DFT results

| compound | symmetry | theory | result |
|---|---|---|---|
| tetragonal NiCo$_{16}$FeS$_{16}$ | P4/mmm | r²SCAN | Ni 3d PDOS at E$_{F}$ (states/eV/Ni atom) 0.24; Co 3d PDOS at E$_{F}$ (states/eV/Co atom) 0.47; Fe 3d PDOS at E$_{F}$ (states/eV/Fe atom) 0.096; S 3p PDOS at E$_{F}$ (states/eV/S atom) 0.10 |
| La3Au2Ga4 | C2/m | r²SCAN | La 5d PDOS at E$_{F}$ (states/eV/La atom) 0.81; La 4f PDOS at E$_{F}$ (states/eV/La atom) 0.074; Au 5d PDOS at E$_{F}$ (states/eV/Au atom) 0.057; Ga 4s PDOS at E$_{F}$ (states/eV/Ga atom) 0.026; Ga 4p PDOS at E$_{F}$ (states/eV/Ga atom) 0.27 |
| cubic CaYRu$_{4}$ | F$\bar{4}$3m | r²SCAN | Ca 3d PDOS at E$_{F}$ (states/eV/Ca atom) 0.19; Y 4d PDOS at E$_{F}$ (states/eV/Y atom) 0.36; Ru 4d PDOS at E$_{F}$ (states/eV/Ru atom) 1.13 |
| Mn4SnS8 | R-3m | r²SCAN | Mn 3d PDOS at E$_{F}$ (states/eV/Mn atom) 0.48; Sn 5s PDOS at E$_{F}$ (states/eV/Sn atom) 0.14; Sn 5p PDOS at E$_{F}$ (states/eV/Sn atom) 0.10; S 3p PDOS at E$_{F}$ (states/eV/S atom) 0.42 |
| trigonal Mo$_{2}$TeSe$_{2}$S | P3m1 | r2SCAN+rVV10 | Mo 4d PDOS at E$_{F}$ (states/eV/Mo atom) 0.068; Te 5s PDOS at E$_{F}$ (states/eV/Te atom) 0.00; Te 5p PDOS at E$_{F}$ (states/eV/Te atom) 0.21; Se 4p PDOS at E$_{F}$ (states/eV/Se atom) 0.00; S 3p PDOS at E$_{F}$ (states/eV/S atom) 0.012 |
| triclinic La$_{2}$Y$_{3}$Co | P$\bar{1}$ | r²SCAN | La 5d PDOS at E$_{F}$ (states/eV/La atom) 0.96; La 4f PDOS at E$_{F}$ (states/eV/La atom) 0.098; Y 4d PDOS at E$_{F}$ (states/eV/Y atom) 0.72; Co 3d PDOS at E$_{F}$ (states/eV/Co atom) 0.42 |
| orthorhombic TaNiTe$_{5}$ | Cmcm | r2SCAN+rVV10 | Ni 3d PDOS at E$_{F}$ (states/eV/Ni atom) 0.24; Ta 5d PDOS at E$_{F}$ (states/eV/Ta atom) 0.25; Te 5s PDOS at E$_{F}$ (states/eV/Te atom) 0.009; Te 5p PDOS at E$_{F}$ (states/eV/Te atom) 0.25 |
| MnP-type IrSi | Pnma | r²SCAN | Ir 5d PDOS at E$_{F}$ (states/eV/Ir atom) 0.50; Si 3p PDOS at E$_{F}$ (states/eV/Si atom) 0.12 |
| monoclinic Ti$_{2}$Ta$_{3}$Si$_{4}$ | P2$_{1}$/c | r²SCAN | Ti 3d PDOS at E$_{F}$ (states/eV/Ti atom) 0.73; Ta 5d PDOS at E$_{F}$ (states/eV/Ta atom) 0.41; Si 3p PDOS at E$_{F}$ (states/eV/Si atom) 0.071 |
| orthorhombic V$_{2}$Ni$_{3}$Ru | Cmmm | r²SCAN | V 3d PDOS at E$_{F}$ (states/eV/V atom) 1.19; Ni 3d PDOS at E$_{F}$ (states/eV/Ni atom) 0.69; Ru 4d PDOS at E$_{F}$ (states/eV/Ru atom) 0.63 |
| monoclinic Nb$_{7}$Se$_{12}$ | C2/m | r2SCAN+rVV10 | Nb 4d PDOS at E$_{F}$ (states/eV/Nb atom) 0.98; Se 4p PDOS at E$_{F}$ (states/eV/Se atom) 0.16 |
| rhombohedral La$_{4}$CeTh$_{3}$N$_{8}$ | R$\bar{3}$m | r²SCAN | La 5d PDOS at E$_{F}$ (states/eV/La atom) 0.58; La 4f PDOS at E$_{F}$ (states/eV/La atom) 0.072; Ce 5d PDOS at E$_{F}$ (states/eV/Ce atom) 0.35; Ce 4f PDOS at E$_{F}$ (states/eV/Ce atom) 1.69; Th 6d PDOS at E$_{F}$ (states/eV/Th atom) 0.28; Th 5f PDOS at E$_{F}$ (states/eV/Th atom) 0.16 |
| tetragonal CaCu$_{6}$As$_{4}$ | I4/mmm | r²SCAN | Ca 3d PDOS at E$_{F}$ (states/eV/Ca atom) 0.14; Cu 3d PDOS at E$_{F}$ (states/eV/Cu atom) 0.17; As 4s PDOS at E$_{F}$ (states/eV/As atom) 0.026; As 4p PDOS at E$_{F}$ (states/eV/As atom) 0.44 |
| AgZn4Al7 | P-3m1 | r²SCAN | Ag 4d PDOS at E$_{F}$ (states/eV/Ag atom) 0.054; Zn 3d PDOS at E$_{F}$ (states/eV/Zn atom) 0.012; Al 3p PDOS at E$_{F}$ (states/eV/Al atom) 0.25 |
| tetragonal CaHfTiPt$_{2}$ | I$\bar{4}$m2 | r²SCAN | Ca 3d PDOS at E$_{F}$ (states/eV/Ca atom) 0.36; Hf 5d PDOS at E$_{F}$ (states/eV/Hf atom) 0.40; Ti 3d PDOS at E$_{F}$ (states/eV/Ti atom) 0.76; Pt 5d PDOS at E$_{F}$ (states/eV/Pt atom) 0.092 |
| TaNbMo3 | C2/m | r²SCAN | Ta 5d PDOS at E$_{F}$ (states/eV/Ta atom) 0.45; Nb 4d PDOS at E$_{F}$ (states/eV/Nb atom) 0.46; Mo 4d PDOS at E$_{F}$ (states/eV/Mo atom) 0.37 |
| tetragonal La$_{2}$Zn | I4/mmm | r²SCAN | La 5d PDOS at E$_{F}$ (states/eV/La atom) 0.76; La 4f PDOS at E$_{F}$ (states/eV/La atom) 0.089; Zn 3d PDOS at E$_{F}$ (states/eV/Zn atom) 0.012 |
| orthorhombic Sr$_{3}$Ag$_{3}$Zn$_{2}$ | Cmcm | r²SCAN | Sr 4d PDOS at E$_{F}$ (states/eV/Sr atom) 0.69; Ag 4d PDOS at E$_{F}$ (states/eV/Ag atom) 0.029; Zn 3d PDOS at E$_{F}$ (states/eV/Zn atom) 0.005 |
| orthorhombic PrNiGa | Pnma | r²SCAN | Pr 5d PDOS at E$_{F}$ (states/eV/Pr atom) 0.67; Ni 3d PDOS at E$_{F}$ (states/eV/Ni atom) 0.57; Ga 4s PDOS at E$_{F}$ (states/eV/Ga atom) 0.024; Ga 4p PDOS at E$_{F}$ (states/eV/Ga atom) 0.52 |
| tetragonal Sc$_{2}$VGaN | P4/mmm | r²SCAN | Sc 3d PDOS at E$_{F}$ (states/eV/Sc atom) 0.52; V 3d PDOS at E$_{F}$ (states/eV/V atom) 0.97; Ga 4s PDOS at E$_{F}$ (states/eV/Ga atom) 0.009; Ga 4p PDOS at E$_{F}$ (states/eV/Ga atom) 0.14; N 2p PDOS at E$_{F}$ (states/eV/N atom) 0.052 |
| monoclinic La$_{4}$InTe$_{2}$Se | P2/m | r2SCAN+rVV10 | Se 4p PDOS at E$_{F}$ (states/eV/Se atom) 0.045 |
| monoclinic NiRuP$_{4}$ | P2/m | r²SCAN | Ni 3d PDOS at E$_{F}$ (states/eV/Ni atom) 0.19; Ru 4d PDOS at E$_{F}$ (states/eV/Ru atom) 0.76; P 3p PDOS at E$_{F}$ (states/eV/P atom) 0.19 |
| monoclinic BaPt$_{2}$As$_{2}$ | C2/m | r²SCAN | Ba 5d PDOS at E$_{F}$ (states/eV/Ba atom) 0.11; Pt 5d PDOS at E$_{F}$ (states/eV/Pt atom) 0.029; As 4s PDOS at E$_{F}$ (states/eV/As atom) 0.001; As 4p PDOS at E$_{F}$ (states/eV/As atom) 0.049 |
| hexagonal MnAl$_{5}$ | P6$_{3}$22 | r²SCAN | Mn 3d PDOS at E$_{F}$ (states/eV/Mn atom) 0.85; Al 3p PDOS at E$_{F}$ (states/eV/Al atom) 0.19 |
| orthorhombic KPtNpS$_{3}$ | Cmcm | r²SCAN | Pt 5d PDOS at E$_{F}$ (states/eV/Pt atom) 0.50; Np 6d PDOS at E$_{F}$ (states/eV/Np atom) 0.050; Np 5f PDOS at E$_{F}$ (states/eV/Np atom) 0.61; S 3p PDOS at E$_{F}$ (states/eV/S atom) 0.20 |
| hexagonal Y$_{3}$Mg$_{3}$Ag$_{2}$Au | P$\bar{6}$2m | r²SCAN | Y 4d PDOS at E$_{F}$ (states/eV/Y atom) 1.46; Ag 4d PDOS at E$_{F}$ (states/eV/Ag atom) 0.059; Au 5d PDOS at E$_{F}$ (states/eV/Au atom) 0.066 |
| Pd12PtSb3 | P4/mmm | r²SCAN | Pd 4d PDOS at E$_{F}$ (states/eV/Pd atom) 0.24; Pt 5d PDOS at E$_{F}$ (states/eV/Pt atom) 0.75; Sb 5s PDOS at E$_{F}$ (states/eV/Sb atom) 0.031; Sb 5p PDOS at E$_{F}$ (states/eV/Sb atom) 0.20 |
| Co2Ge | Pnma | r²SCAN | Co 3d PDOS at E$_{F}$ (states/eV/Co atom) 0.74; Ge 4s PDOS at E$_{F}$ (states/eV/Ge atom) 0.023; Ge 4p PDOS at E$_{F}$ (states/eV/Ge atom) 0.14 |
| trigonal CeAl$_{2}$Ge$_{2}$ | P$\bar{3}$m1 | r²SCAN | Ce 5d PDOS at E$_{F}$ (states/eV/Ce atom) 0.68; Ce 4f PDOS at E$_{F}$ (states/eV/Ce atom) 0.60; Al 3p PDOS at E$_{F}$ (states/eV/Al atom) 0.14; Ge 4s PDOS at E$_{F}$ (states/eV/Ge atom) 0.044; Ge 4p PDOS at E$_{F}$ (states/eV/Ge atom) 0.14 |
| hexagonal CeNi$_{5}$Sn | P6$_{3}$/mmc | r²SCAN | Ce 5d PDOS at E$_{F}$ (states/eV/Ce atom) 0.19; Ce 4f PDOS at E$_{F}$ (states/eV/Ce atom) 0.89; Ni 3d PDOS at E$_{F}$ (states/eV/Ni atom) 0.64; Sn 5s PDOS at E$_{F}$ (states/eV/Sn atom) 0.035; Sn 5p PDOS at E$_{F}$ (states/eV/Sn atom) 0.30 |
| cubic ScB$_{12}$ | Fm$\bar{3}$m | r²SCAN | Sc 3d PDOS at E$_{F}$ (states/eV/Sc atom) 0.31; B 2p PDOS at E$_{F}$ (states/eV/B atom) 0.056 |
| LaInBi2 | P4/mmm | r2SCAN+rVV10 | La 5d PDOS at E$_{F}$ (states/eV/La atom) 0.45; La 4f PDOS at E$_{F}$ (states/eV/La atom) 0.20; In 5s PDOS at E$_{F}$ (states/eV/In atom) 0.13; In 5p PDOS at E$_{F}$ (states/eV/In atom) 0.30; Bi 6s PDOS at E$_{F}$ (states/eV/Bi atom) 0.028; Bi 6p PDOS at E$_{F}$ (states/eV/Bi atom) 0.46 |